- ordered InAs0.5Sb0.5 in P-4m2: PET-OMAD-S (machine-learned potential) lowest optical-branch frequency at the BZ center (negative for an imaginary mode) 43.49 cm^-1, direction-averaged CLTE at room temperature 3.578 ppm/K, Grüneisen parameter at room temperature 0.383, isobaric heat capacity at room temperature 48.10 J/(mol K), entropy at 298.15 K 84.24 J/(mol K)
- TaSiGe in P4/nmm: PBEsol lowest optical-branch frequency at the BZ center (negative for an imaginary mode) 122.1 cm^-1, direction-averaged CLTE at room temperature 7.481 ppm/K, Grüneisen parameter at room temperature 1.606, isobaric heat capacity at room temperature 68.88 J/(mol K), entropy at 298.15 K 84.75 J/(mol K)
- L12 Cu3Pt: PET-OMAD-S (machine-learned potential) lowest optical-branch frequency at the BZ center (negative for an imaginary mode) 134.4 cm^-1, direction-averaged CLTE at room temperature 13.70 ppm/K, Grüneisen parameter at room temperature 2.373, isobaric heat capacity at room temperature 97.64 J/(mol K), entropy at 298.15 K 139.68 J/(mol K)
- calcium tungsten oxide (CaWO4) in P2/c: PBEsol lowest optical-branch frequency at the BZ center (negative for an imaginary mode) 79.85 cm^-1, direction-averaged CLTE at room temperature 7.260 ppm/K, Grüneisen parameter at room temperature 0.634, isobaric heat capacity at room temperature 113.28 J/(mol K), entropy at 298.15 K 122.16 J/(mol K); vs observed: CaWO4 (I41/a): standard entropy 126.4 J/(mol K) (single crystal, 298 K); CaWO4 (scheelite, I41/a): linear thermal expansion coefficient 14.1 10⁻⁶/K (polycrystal, 298 to 1123 K, dilatometry); CaWO4 (tetragonal, I41/a): Grüneisen parameter 1.177 (293 K, Hill average of single-crystal elastic constants), heat capacity 110 J/(mol K)